First-principles data

Within PET-OMat-S (machine-learned potential), Al2Co (space group Fm-3m, no. 225) is found to have a volume per atom of 15.1 Å^3/atom.